Simulation summary

Compound & Space group & Method & Result \\
\hline
TaMg & Pm$\bar{3}$m & r²SCAN & unit cell volume 36.65 Å³; number of formula units Z 1 \\
InN & - & SCAN & unit cell volume 61.85 Å³; number of formula units Z 2; volume per atom 15.46 Å³ \\
Ta$_{2}$VSi$_{3}$C$_{6}$ & P3m1 & PET-OMAD-S (machine-learned potential) & unit cell volume (Z = 1) 141.0 Å³; volume per atom 11.75 Å³ \\
PbCdSSe & Pmm2 & r²SCAN & unit cell volume (4 atoms) 128.2 Å³ \\
Ba$_{6}$RhPd$_{3}$ & P2$_{1}$/c & r²SCAN & unit cell volume (Z = 2) 739.0 Å³; volume per atom 36.95 Å³ \\
Li$_{2}$MgSi$_{2}$O$_{6}$ & R$\bar{3}$ & MACE-MPA-0 (machine-learned potential) & unit cell volume (hexagonal axes, 33 atoms) 352.6 Å³ \\
Ta$_{4}$FeS$_{8}$ & F$\bar{4}$3m & PET-OMat-S (machine-learned potential) & unit cell volume (Z = 4) 1008 Å³ \\
ScBr$_{2}$I & Cmcm & r²SCAN & unit cell volume 546.3 Å³; number of formula units Z 4 \\
BaMgS2 & Fdd2 & r2SCANh & unit cell volume (Z = 8) 871.7 Å³; volume per atom 27.24 Å³ \\
TiCu & P$\bar{6}$m2 & LDA & unit cell volume 26.36 Å³; number of atoms in the cell 2 \\
ZnSnO$_{3}$ & R3m & SevenNet-l3i5+D3(BJ) (machine-learned potential) & unit cell volume (hexagonal axes) 181.5 Å³; number of atoms in the cell 15 \\
InSn$_{3}$ & P$\bar{6}$m2 & PBEsol & unit cell volume (Z = 1) 104.6 Å³; volume per atom 26.14 Å³ \\